{"formula": "Al7PAs4Sb2", "sg": "R3m", "xc": "DFT-r2SCAN", "unit cell volume (hexagonal axes) [Å³]": 1021, "number of formula units Z": 3}